Crystal; Symmetry; Functional; Electron effective mass at 26° from [110] [mₑ]; Electron effective mass at 12° from [1−10] [mₑ]
C16H19BrO3S; P-1; r2SCAN+rVV10; 1.5; 3.9